Simulation summary

B2 RuV (Pm-3m), at a temperature of 300 K by r2SCAN meta-GGA → cubic anharmonicity of the forces at classical thermal amplitudes as a percentage of the harmonic term 14, percentage contribution of four-phonon processes to the scattering of heat-carrying phonons 11, percentage of lattice thermal conductivity from wave-like tunnelling 1
CuDyBaTe3 (Cmcm) by r2SCAN+rVV10 → rigidity modulus 21.8 GPa, Young's modulus 55.8 GPa, Poisson's coefficient ν 0.28, ρ_calc 6.72 g/cm^3, incompressibility K 42.3 GPa, universal anisotropy index (5G_V/GR + KV/KR − 6) 1.6
Bi2(CO3)3 (I213) by r2SCAN shifted to the HSE06 gap + spin-orbit coupling → direct absorption onset at α = 10 μm⁻¹ 4.40 eV, α_dir(589 nm) 0.00 per μm, maximum theoretical PV efficiency for a 0.5-micrometer-thick absorber (direct absorption only) 0.0 %
VGd4O4Se4 (C2/m) by r2SCAN meta-GGA → energy above hull (E_hull) 0.0 meV atom⁻¹, cohesive energy Ec 6.02 eV atom⁻¹, ρ_calc 6.95 g/cm^3
ScHf3Ir4 (Pmmm) by r2SCAN meta-GGA → shortest Hf–Ir distance 2.80 Å, shortest Sc–Ir distance 2.83 Å
Co7NiSi16 (Fm-3m) by r2SCAN meta-GGA → rigidity modulus 81 GPa, Young's modulus 214 GPa
Zr10Ge7 (P-31m) by r2SCAN meta-GGA → rigidity modulus 77.5 GPa, Young's modulus 194 GPa, Poisson's coefficient ν 0.25, ρ_calc 7.09 g/cm^3, incompressibility K 130 GPa, universal anisotropy index (5G_V/GR + KV/KR − 6) 0.22
In4AgCa5 (P4/mmm) by r2SCAN meta-GGA → width of the hyperbolic region 0.00 eV, average interband dielectric loss factor ε″ over the 800–2500 nm band 20
ordered Cs0.75Na0.25Ge (Cmcm) by r2SCAN meta-GGA → energy above hull (E_hull) 0.0 meV atom⁻¹, cohesive energy Ec 2.63 eV atom⁻¹, ρ_calc 4.09 g/cm^3
Ga2Ir4CrSc (P4/mmm) by r2SCAN meta-GGA → bandgap calculated with spin–orbit coupling (SOC) 0.00 eV
NiCo3Sc2 (P6_3/mmc) by r2SCAN + spin-orbit coupling → cobalt orbital moment m_orb for S ∥ c 0.065 μ_B, nickel orbital moment m_orb for S ∥ c 0.021 μ_B, local orbital moment on Co for spin quantisation along the a axis 0.058 μ_B, local orbital moment on Ni for spin quantisation along the a axis 0.014 μ_B
Cr4FeLiO8 (F-43m) by r2SCAN+U → ⟨q_Bader⟩(Li) 0.90 e, ⟨q_Bader⟩(Fe) 1.85 e, ⟨q_Bader⟩(Cr) 1.85 e, ⟨q_Bader⟩(O) -1.27 e
Sc5Sb4Te (Immm) by r2SCAN+rVV10 → elastic stiffness constant C44 31.1 GPa, elastic stiffness constant C55 71.7 GPa, elastic stiffness constant C66 31.2 GPa
monoclinic hafnium dioxide, Sc-Cu pair (Sc(Hf)–Cu(i)) by HSE06 hybrid DFT → total spin moment for q = +2 0 μ_B, total spin moment for q = +1 1 μ_B, total spin moment for q = 0 0 μ_B, total spin moment for q = -2 0 μ_B
ZnNiY2Si2 (Pmm2) by r2SCAN meta-GGA → bare plasma frequency ωpl 3.84 eV, Fermi velocity vF (rms) 4.59 ×10⁵ m/s, resistivity–mean free path product (ρλ) 16.1 ×10⁻¹⁶ Ω m², smallest intraband plasma frequency 3.38 eV, maximum plasma frequency 4.38 eV, resistivity scaling figure of merit ρλ for the best axis 13.0 ×10⁻¹⁶ Ω m²
CuPd3Sc4 (P4/mmm) by isotropic Eliashberg theory in r2SCAN → Tc (isotropic Migdal–Eliashberg) 0.1 K
FeAsP (P2_1/c) by r2SCAN meta-GGA → rms vibrational amplitude of iron along a single axis at T = 298 K 0.050 Å, rms vibrational amplitude of arsenic along a single axis at T = 298 K 0.056 Å, rms vibrational amplitude of phosphorus along a single axis at T = 298 K 0.058 Å
Nb4GaCoTe4 (Ibam) by r2SCAN+rVV10 → net magnetic moment μ 0.00 Bohr magnetons per atom
PbCuPuS3 (P21/m) by r2SCAN meta-GGA → mh* (∥ a) 1.1 m0, m*h,b 3.6 m0, hole effective mass perpendicular to the ab plane 18 m0
C20H19N (P-1) by r2SCAN+rVV10 → electron effective mass mn* (density of states) 6.0 m0, effective conduction band density of states (300 K) 3.7e+20 cm⁻³, ΔE to next CB 0.03 eV, hole effective mass 8.3 m0, hole DOS effective mass 14 m0, effective density of states in the valence band at 300 K 1.4e+21 cm⁻³
GaAgIBr3 (P1) by r2SCAN+rVV10 → mean atomic volume 33.0 Å³ per atom
Zn2Pd2La (C2/m) by r2SCAN meta-GGA → 5d-projected local density of states at the Fermi level per eV per lanthanum atom 1.10, 4f-projected local density of states at the Fermi level per eV per lanthanum atom 0.11, 4d-projected local density of states at the Fermi level per eV per palladium atom 0.17, 3d-projected local density of states at the Fermi level per eV per zinc atom 0.009
ZrTe2Br2 (C2/m) by HSE06+D3 → ΔHf -1.06 eV atom⁻¹
In3AlAs4 (P-43m), Mg on Al's site by HSE06 hybrid DFT → acceptor ionization energy (0/−) 0.04 eV, E_CBM - E(0/−) 0.99 eV
MnBi2LiO6 (R3) by r2SCAN+U → energy above hull (E_hull) 63 meV atom⁻¹, ρ_calc 8.00 g/cm^3, energy of formation including the spin-orbit interaction -1.497 eV atom⁻¹
VO(PO4) (P4/n), at 300 K by r2SCAN+rVV10 → cubic anharmonicity of the forces at classical thermal amplitudes as a percentage of the harmonic term 13, percentage contribution of four-phonon processes to the scattering of heat-carrying phonons 14, percentage of lattice thermal conductivity from wave-like tunnelling 3
Sc4CoNi2Ir (R-3m) by r2SCAN meta-GGA → d ln μ/d ln V of the magnetic moment μ 2.17, incompressibility K 120 GPa
Ga4PbBaO8 (Pm) by SevenNet-l3i5 (machine-learned potential) (remark: without LO-TO splitting) → top zone-centre optical mode 733 cm-1
YSbF8 (P2_1/m), electrons as charge carriers by HSE06 + spin-orbit coupling → (PF/τ)_max (300 K) 3.9 ×10¹⁰ W/(m K² s), (PF/τ)_max (600 K) 10 ×10¹⁰ W/(m K² s), (PF/τ)_max (900 K) 17 ×10¹⁰ W/(m K² s)
Dy3ReO7 (C2221), at 600 K by r2SCAN meta-GGA → lattice contribution to the thermal conductivity along a within one grain of size 100 nm 1.3 W/(m·K), intragranular κ_lat along the b axis (grain size 100 nm) 1.6 W/(m·K), phonon thermal conductivity in the c direction inside one 100 nm grain 1.9 W/(m·K)
K2CeNp2S6 (C2/m) by r2SCAN+rVV10 → ΔHf -1.98 eV atom⁻¹
Ag2CdSiTeS3 (Cm) by HSE06 hybrid DFT → high-frequency dielectric constant 6.17, refractive index 2.48, birefringence Δn 0.104, reflectance in the transparent region below the gap 0.182, high-frequency polarizability α∞ 29.3 Å³ per formula unit